Simulation summary

r2SCAN+rVV10 predicts that RaSrTi2O6 (#107) has a cell volume (Z = 2) of 254.0 Å³.

r2SCAN+rVV10 predicts that CsHf8GaSi5Te2 (Amm2) has a cell volume (Z = 2) of 687.1 Å³.

HSE06 gives cubic SrSnO3 (Pm-3m) a unit cell volume (5 atoms) of 66.65 Å³ and a volume per atom of 13.33 Å³.

PBEsol predicts that NiAu4Zn3 (#123) has a unit cell volume (8 atoms) of 118.8 Å³.

PBEsol predicts that Pb2CdSn3S6 (#12) has a unit cell volume (24 atoms) of 575.4 Å³ and a volume per atom of 23.98 Å³.

optB88-vdW gives Mg4As2S (P4/mmm) a cell volume V of 157.5 Å³, a number of formula units Z of 1 and a volume per atom of 22.50 Å³.

r2SCAN gives Ca2MgSi2O7 (#113) a cell volume (Z = 2) of 304.8 Å³.

PBEsol gives SrNb2O6 (C2/m) a volume of the unit cell of 261.6 Å³ and a number of formula units Z of 2.

r2SCAN+rVV10 gives C7H3N2O6Rb (#15) a volume of the unit cell (Z = 4) of 909.0 Å³.

r2SCAN gives Lu17Al6OsO36 (#1) a volume of the unit cell of 735.0 Å³ and a number of atoms in the cell of 60.

SevenNet-0 (machine-learned potential) gives InGa2As3 (#44) a unit cell volume of 307.7 Å³, a number of formula units Z of 2 and a volume per atom of 25.64 Å³.

Stillinger-Weber (force field) predicts that wurtzite ZnTe (P63mc) has a unit cell volume (4 atoms) of 113.5 Å³.

r2SCAN+rVV10 gives AgMgZnAlTe4 (I-4) a unit cell volume (Z = 2) of 487.4 Å³ and a volume per atom of 30.46 Å³.

PBE+D3(BJ) gives ZrSe2 (P42/nmc) a unit cell volume (Z = 2) of 140.5 Å³ and a volume per atom of 23.41 Å³.

GAM gives Cs4RbAgO2Te (P4/mmm) a cell volume of 374.0 Å³ and a number of formula units Z of 1.

PBEsol gives Ca4S3 (#166) a unit-cell volume (hexagonal axes, Z = 3) of 528.0 Å³.